DFT results

r2SCAN+SOC predicts that CoLaBa2O6 (Fm-3m) (-1% biaxial strain in the (001) plane) has a calculated VBM–CBM gap of 0.00 eV.
hybrid DFT (HSE06) predicts that TiNi4GeO8 (F-43m) has a calculated VBM–CBM gap of 4.18 eV.